Simulation summary

formula  symmetry  functional  result
yttrium nickel sulfide Y₆Ni₂S  P2₁/c, #14  r2SCAN  mean Bader charge (Y) 1.14 e; mean Bader charge (Ni) -2.54 e; mean Bader charge (S) -1.74 e
Al2CO  Pna21  r2SCAN  mean Bader charge (Al) 2.43 e; mean Bader charge (C) -3.05 e; mean Bader charge (O) -1.82 e
C8H24Ge4MnN2S10  I-4  r²SCAN+rVV10  mean Bader charge (N) -1.08 e; mean Bader charge (H) 0.08 e; mean Bader charge (Mn) 1.24 e; mean Bader charge (Ge) 1.42 e; mean Bader charge (C) 0.23 e; mean Bader charge (S) -0.85 e
radium cadmium ruthenium oxide Ra₂CdRuO₆  Fm3̄m, #225  r2SCAN  mean Bader charge (Ra) 1.65 e; mean Bader charge (Cd) 1.36 e; mean Bader charge (Ru) 2.22 e; mean Bader charge (O) -1.15 e